With rSCAN, we obtain for HfS [P63/mmc, hexagonal] a cell volume V (4 atoms) of 67.72 Å³.
Calculations on Rb2AsF5 [I4mm] with LDA yield a cell volume V (16 atoms) of 278.8 Å³.
Calculations on Pt3S5Se [R3, rhombohedral] with rev-vdW-DF2 yield a volume of the unit cell (hexagonal axes) of 502.9 Å³ and a number of formula units Z of 3.
With HSE06, we obtain for MnPdCoFe3 [P3m1, trigonal] a unit cell volume of 81.34 Å³ and a number of atoms in the cell of 6.
With rev-vdW-DF2, we obtain for ordered TiS1.75Se0.25 [P3m1, trigonal] a volume of the conventional unit cell (12 atoms) of 233.8 Å³.
With PBEsol, we obtain for CuAu2SiTe4 [I-4, tetragonal] a volume of the conventional unit cell of 440.0 Å³ and a number of atoms in the cell of 16.
Calculations on Mo6WTa [Pm, monoclinic] with PET-OMAD-S (machine-learned potential) yield a unit cell volume (Z = 1) of 125.0 Å³ and a volume per atom of 15.63 Å³.
Calculations on Sn4AsBr5 [C2/m, monoclinic] with PBEsol yield a conventional cell volume of 659.8 Å³ and a number of formula units Z of 2.
With PET-MAD-S 1.6 (machine-learned potential), we obtain for Ta [Pm-3n, cubic] a cell volume of 147.2 Å³ and a number of atoms in the cell of 8.
With r2SCAN, we obtain for GaPt2Zr2Sb [I-42d, tetragonal] a cell volume of 497.5 Å³, a number of atoms in the cell of 24 and a volume per atom of 20.73 Å³.
With rev-vdW-DF2, we obtain for GeSe2 [P-3m1, trigonal] a unit-cell volume (Z = 1) of 68.88 Å³ and a volume per atom of 22.96 Å³.
With PBEsol, we obtain for Bi2Ti4Sb5As [Amm2, orthorhombic] a cell volume V of 504.7 Å³ and a number of atoms in the cell of 24.
With PET-MAD-S 1.6 (machine-learned potential), we obtain for TaVC2 [R-3m, rhombohedral] a unit-cell volume (hexagonal axes) of 120.5 Å³ and a number of formula units Z of 3.
Calculations on double perovskite CuSr2TeO6 with r2SCAN+U yield a unit cell volume (20 atoms) of 251.2 Å³.
With PBEsol, we obtain for TiRaO3 [Pm-3m, cubic] a cell volume V of 65.15 Å³ and a number of atoms in the cell of 5.
Calculations on ZnIn2S4 [Ama2] with r2SCAN yield a conventional cell volume (Z = 4) of 677.8 Å³.
With PBEsol, we obtain for Cu4Cd3Rh [I4/mmm, tetragonal] (remark: doubtful) a cell volume of 232.9 Å³, a number of formula units Z of 2 and a volume per atom of 14.55 Å³.
Calculations on InGaPAs [R3m] with r2SCAN yield a unit cell volume (hexagonal axes) of 291.1 Å³ and a number of formula units Z of 3.
Calculations on Au2N2C2SO [Pm, monoclinic] with r2SCAN+D3(BJ) yield a conventional cell volume of 140.9 Å³ and a number of atoms in the cell of 8.
With Stillinger-Weber (force field), we obtain for Zn2HgSe3 [Imm2, orthorhombic] a unit cell volume (Z = 2) of 293.4 Å³.
With HSE06, we obtain for ZnNa4As2 [R-3m, rhombohedral] a unit-cell volume (hexagonal axes, Z = 3) of 569.3 Å³.
With PBEsol, we obtain for vacancy-ordered double perovskite OsK2Br6 a unit cell volume of 1063 Å³ and a number of formula units Z of 4.
Calculations on Pb2K2Si2O7 [P-3, trigonal] with MACE-MPA-0 (machine-learned potential) yield a unit cell volume of 226.6 Å³ and a number of formula units Z of 1.
Calculations on TiFr2H6 [P-3m1, trigonal] with r2SCAN yield a conventional cell volume (9 atoms) of 179.3 Å³.
With HSE06, we obtain for Pb4Mg2Se5Te [P3m1, trigonal] a volume of the conventional unit cell (12 atoms) of 424.0 Å³ and a volume per atom of 35.34 Å³.
Calculations on BaMg2AsBi [Cm] with GAM yield a unit cell volume (Z = 2) of 327.0 Å³.
With HSE06+D3, we obtain for Pd3TeO6 [R-3m, rhombohedral] a unit-cell volume (hexagonal axes, Z = 3) of 401.4 Å³ and a volume per atom of 13.38 Å³.
With rVV10, we obtain for TeSe2 [C2] a volume of the conventional unit cell of 175.5 Å³, a number of atoms in the cell of 6 and a volume per atom of 29.26 Å³.
Calculations on NbTi3Se8 [P-3m1, trigonal] with r2SCAN+rVV10 yield a unit cell volume (Z = 1) of 265.4 Å³ and a volume per atom of 22.12 Å³.
Calculations on RuMo [P4/mmm] with PBE yield a unit-cell volume of 29.56 Å³, a number of atoms in the cell of 2 and a volume per atom of 14.78 Å³.
With MACE-MPA-0 (machine-learned potential), we obtain for Ga2Pt7Ba3 [C2/m, monoclinic] a volume of the conventional unit cell of 502.5 Å³ and a number of atoms in the cell of 24.
With r2SCAN+rVV10, we obtain for Ga4Zn9Te11 [Pm, monoclinic] a volume of the conventional unit cell of 673.4 Å³ and a number of atoms in the cell of 24.